compound	space group	theory	result
CsKO₈Re₂	R3̄m	r²SCAN	NN Re–O separation 1.73 Å; NN K–O separation 2.74 Å; NN Cs–O separation 3.19 Å
NiPt₂W	I4/mmm	r²SCAN	smallest platinum–platinum separation d_min 2.69 Å; NN W–Ni separation 2.69 Å